Simulation summary

At the r2SCAN+rVV10 level, C20H22N2O10 in P-1 shows a d_NN(H–O) of 0.98 angstrom, a d_NN(H–N) of 1.06 angstrom, a d_NN(C–H) of 1.08 angstrom, a d_NN(C–O) of 1.22 angstrom and a first-neighbor distance r(C–C) of 1.35 angstrom.

At the r2SCAN+U+rVV10 level, VCl2F in C2/m shows a d_NN(V–F) of 1.93 angstrom and a d_NN(V–Cl) of 2.35 angstrom.

According to r2SCAN, NaCeO(PO4) in C2/c has a d_NN(P–O) of 1.54 angstrom, a d_NN(Ce–O) of 2.10 angstrom and a d_NN(Na–O) of 2.27 angstrom.

According to r2SCAN+rVV10, KTl2PrI6 in R3 has a d_NN(Pr–I) of 3.13 angstrom, a d_NN(K–I) of 3.40 angstrom and a d_NN(Tl–I) of 3.44 angstrom.